tetragonal Nb3Au2 intermetallic (I4/mmm) by r²SCAN → 4d orbital population per Nb atom (occupied states) 4.3, occupied Nb 4d band center relative to the Fermi level -2.04 eV, 5d orbital population per Au atom (occupied states) 9.5, occupied Au 5d band center relative to the Fermi level -5.36 eV